Computed values

Q: What does DFT-r2SCAN give for Y2MnIr4Ge3 in P-4m2?
A: The plasma frequency is 2.18 eV, the rms Fermi velocity is 2.51 ×10⁵ m/s, the resistivity times mean free path is 31.9 ×10⁻¹⁶ Ω m², the lowest plasma frequency is 1.78 eV, the highest plasma frequency is 2.35 eV and the resistivity times mean free path along best axis is 28.2 ×10⁻¹⁶ Ω m².

Task: estimate the DFT-r2SCAN result for FeNiPd4 in Cmmm, no. 65.
Answer: plasma frequency 5.70 eV, rms Fermi velocity 5.31 ×10⁵ m/s, resistivity times mean free path 10.3 ×10⁻¹⁶ Ω m², lowest plasma frequency 5.27 eV, highest plasma frequency 6.07 eV and resistivity times mean free path along best axis 8.67 ×10⁻¹⁶ Ω m²

Q: What does DFT-r2SCAN give for Sr2Pd4Ge3P in P-4m2, no. 115?
A: The plasma frequency is 4.46 eV, the rms Fermi velocity is 6.00 ×10⁵ m/s, the resistivity times mean free path is 15.4 ×10⁻¹⁶ Ω m², the lowest plasma frequency is 2.58 eV, the highest plasma frequency is 5.15 eV and the resistivity times mean free path along best axis is 11.3 ×10⁻¹⁶ Ω m².

Q: What does DFT-r2SCAN give for Ag2Au4Zn5 in C2/m, no. 12?
A: The plasma frequency is 6.59 eV, the rms Fermi velocity is 10.3 ×10⁵ m/s, the resistivity times mean free path is 12.9 ×10⁻¹⁶ Ω m², the lowest plasma frequency is 6.34 eV, the highest plasma frequency is 6.92 eV and the resistivity times mean free path along best axis is 12.0 ×10⁻¹⁶ Ω m².

Task: estimate the DFT-r2SCAN result for MnPdPtCu in F-43m.
Answer: plasma frequency 3.96 eV, rms Fermi velocity 6.38 ×10⁵ m/s and resistivity times mean free path 20.5 ×10⁻¹⁶ Ω m²

Task: estimate the DFT-r2SCAN result for Pd4AuB in C2/c, no. 15.
Answer: plasma frequency 4.90 eV, rms Fermi velocity 6.62 ×10⁵ m/s, resistivity times mean free path 14.2 ×10⁻¹⁶ Ω m², lowest plasma frequency 4.24 eV, highest plasma frequency 5.31 eV and resistivity times mean free path along best axis 12.2 ×10⁻¹⁶ Ω m²

Task: estimate the DFT-r2SCAN result for Y3ScSi2C in Immm.
Answer: plasma frequency 1.24 eV, rms Fermi velocity 4.35 ×10⁵ m/s, resistivity times mean free path 149 ×10⁻¹⁶ Ω m², lowest plasma frequency 1.07 eV, highest plasma frequency 1.48 eV and resistivity times mean free path along best axis 117 ×10⁻¹⁶ Ω m²

Q: What does DFT-r2SCAN give for CaMgPd2 in P4/mmm, no. 123?
A: The plasma frequency is 5.55 eV, the rms Fermi velocity is 8.69 ×10⁵ m/s, the resistivity times mean free path is 14.4 ×10⁻¹⁶ Ω m², the lowest plasma frequency is 3.99 eV, the highest plasma frequency is 6.19 eV and the resistivity times mean free path along best axis is 11.9 ×10⁻¹⁶ Ω m².

Q: What does DFT-r2SCAN give for YPt4Zn2Al in R-3m, no. 166?
A: The plasma frequency is 5.32 eV, the rms Fermi velocity is 6.84 ×10⁵ m/s, the resistivity times mean free path is 13.1 ×10⁻¹⁶ Ω m², the lowest plasma frequency is 4.59 eV, the highest plasma frequency is 5.65 eV and the resistivity times mean free path along best axis is 11.6 ×10⁻¹⁶ Ω m².

Q: What does DFT-r2SCAN give for La2AgSn2 in P4/mbm, no. 127?
A: The plasma frequency is 3.12 eV, the rms Fermi velocity is 4.28 ×10⁵ m/s, the resistivity times mean free path is 23.1 ×10⁻¹⁶ Ω m², the lowest plasma frequency is 2.71 eV, the highest plasma frequency is 3.30 eV and the resistivity times mean free path along best axis is 21.8 ×10⁻¹⁶ Ω m².

Task: estimate the DFT-r2SCAN result for Sr2PdAu3Zn4 in P-4m2.
Answer: plasma frequency 4.96 eV, rms Fermi velocity 6.87 ×10⁵ m/s, resistivity times mean free path 14.6 ×10⁻¹⁶ Ω m², lowest plasma frequency 3.73 eV, highest plasma frequency 5.47 eV and resistivity times mean free path along best axis 11.7 ×10⁻¹⁶ Ω m²

Task: estimate the DFT-r2SCAN result for Sc2Pd3 in Cmcm, no. 63.
Answer: plasma frequency 4.41 eV, rms Fermi velocity 4.93 ×10⁵ m/s, resistivity times mean free path 13.4 ×10⁻¹⁶ Ω m², lowest plasma frequency 4.09 eV, highest plasma frequency 4.61 eV and resistivity times mean free path along best axis 12.8 ×10⁻¹⁶ Ω m²

Task: estimate the DFT-r2SCAN result for Hf2ZrIn in P4/mmm.
Answer: plasma frequency 3.74 eV, rms Fermi velocity 3.95 ×10⁵ m/s, resistivity times mean free path 14.2 ×10⁻¹⁶ Ω m², lowest plasma frequency 3.67 eV, highest plasma frequency 3.88 eV and resistivity times mean free path along best axis 13.4 ×10⁻¹⁶ Ω m²

Q: What does DFT-r2SCAN give for Fe2Ge in Pnma, no. 62?
A: The plasma frequency is 4.48 eV, the rms Fermi velocity is 3.91 ×10⁵ m/s, the resistivity times mean free path is 12.2 ×10⁻¹⁶ Ω m², the lowest plasma frequency is 4.25 eV, the highest plasma frequency is 4.61 eV and the resistivity times mean free path along best axis is 11.4 ×10⁻¹⁶ Ω m².

Q: What does DFT-r2SCAN give for V2RhPd2Pt in Pmc21?
A: The plasma frequency is 2.00 eV, the rms Fermi velocity is 1.69 ×10⁵ m/s, the resistivity times mean free path is 22.9 ×10⁻¹⁶ Ω m², the lowest plasma frequency is 1.42 eV, the highest plasma frequency is 2.60 eV and the resistivity times mean free path along best axis is 14.3 ×10⁻¹⁶ Ω m².

Q: What does r2SCAN+rVV10 give for K3PaPu2S6 in C2/m?
A: The plasma frequency is 0.57 eV, the rms Fermi velocity is 0.72 ×10⁵ m/s, the resistivity times mean free path is 120 ×10⁻¹⁶ Ω m², the lowest plasma frequency is 0.25 eV, the highest plasma frequency is 0.77 eV and the resistivity times mean free path along best axis is 72.3 ×10⁻¹⁶ Ω m².

Task: estimate the DFT-r2SCAN result for Y5MgIn6 in Immm, no. 71.
Answer: plasma frequency 2.72 eV, rms Fermi velocity 3.63 ×10⁵ m/s, resistivity times mean free path 27.2 ×10⁻¹⁶ Ω m², lowest plasma frequency 2.44 eV, highest plasma frequency 3.03 eV and resistivity times mean free path along best axis 22.2 ×10⁻¹⁶ Ω m²

Task: estimate the DFT-r2SCAN result for Y2Au3Zn in Fmmm, no. 69.
Answer: plasma frequency 4.62 eV, rms Fermi velocity 5.11 ×10⁵ m/s, resistivity times mean free path 13.3 ×10⁻¹⁶ Ω m², lowest plasma frequency 4.05 eV, highest plasma frequency 5.05 eV and resistivity times mean free path along best axis 12.1 ×10⁻¹⁶ Ω m²

Q: What does DFT-r2SCAN give for RuRhPt2 in R3m, no. 160?
A: The plasma frequency is 7.46 eV, the rms Fermi velocity is 5.20 ×10⁵ m/s, the resistivity times mean free path is 4.97 ×10⁻¹⁶ Ω m², the lowest plasma frequency is 5.90 eV, the highest plasma frequency is 8.12 eV and the resistivity times mean free path along best axis is 4.21 ×10⁻¹⁶ Ω m².

Task: estimate the DFT-r2SCAN result for Sr8CrRh3O16 in I-42m.
Answer: plasma frequency 2.02 eV, rms Fermi velocity 2.42 ×10⁵ m/s, resistivity times mean free path 31.5 ×10⁻¹⁶ Ω m², lowest plasma frequency 0.15 eV, highest plasma frequency 2.47 eV and resistivity times mean free path along best axis 21.0 ×10⁻¹⁶ Ω m²

Task: estimate the DFT-r2SCAN result for YFeCoP2 in I-4m2.
Answer: plasma frequency 2.40 eV, rms Fermi velocity 2.70 ×10⁵ m/s, resistivity times mean free path 25.4 ×10⁻¹⁶ Ω m², lowest plasma frequency 1.87 eV, highest plasma frequency 3.21 eV and resistivity times mean free path along best axis 15.9 ×10⁻¹⁶ Ω m²

Q: What does DFT-r2SCAN give for Dy5Ge3C in P63/mcm?
A: The plasma frequency is 1.92 eV, the rms Fermi velocity is 2.06 ×10⁵ m/s, the resistivity times mean free path is 30.6 ×10⁻¹⁶ Ω m², the lowest plasma frequency is 1.13 eV, the highest plasma frequency is 2.92 eV and the resistivity times mean free path along best axis is 14.4 ×10⁻¹⁶ Ω m².

Q: What does DFT-r2SCAN give for BaZnIn4 in Cmcm, no. 63?
A: The plasma frequency is 4.57 eV, the rms Fermi velocity is 7.67 ×10⁵ m/s, the resistivity times mean free path is 19.2 ×10⁻¹⁶ Ω m², the lowest plasma frequency is 3.79 eV, the highest plasma frequency is 5.15 eV and the resistivity times mean free path along best axis is 15.9 ×10⁻¹⁶ Ω m².

Task: estimate the DFT-r2SCAN result for HfFe4Ga in F-43m, no. 216.
Answer: plasma frequency 3.33 eV, rms Fermi velocity 2.56 ×10⁵ m/s, resistivity times mean free path 13.5 ×10⁻¹⁶ Ω m² and spin polarisation of current 40 %